DFT results

1. monoclinic ClITl2 (#6): r2SCAN+rVV10+SOC unit cell volume 136.6 Å³, number of formula units Z 1, volume per atom 34.14 Å³
2. orthorhombic barium disilicate (#64): r2SCAN meta-GGA cell volume V 715.5 Å³, number of formula units Z 8, volume per atom 11.18 Å³
3. trigonal BaGdH6Rb (#147): r2SCAN meta-GGA conventional cell volume 322.4 Å³, number of formula units Z 2, volume per atom 17.91 Å³
4. orthorhombic BCo6 (#63): r2SCAN meta-GGA volume of the unit cell 1410 Å³, number of atoms in the cell 140, volume per atom 10.07 Å³